First-principles data

According to rev-vdW-DF2, VTiNbS₆ (vanadium titanium niobium sulfide) (Cm) has a mean distance from the Ti site to its 6 nearest neighbours of 2.435 Å.